formula; symmetry; functional; volume of the unit cell [Å³]; number of formula units Z
NiVSi2O7; P1; r2SCAN+U; 115.9; 1
tetragonal CdSn₂ZnO₄; P4mm, no. 99; rVV10; 129.1; 1
trigonal Ga₃Al₅As₈; P3m1, no. 156; PET-MAD-S 1.6 (machine-learned potential); 366.5; 1
tetragonal Y₂SbO₂; I4/mmm, no. 139; DFT-HSE06; 195.4; 2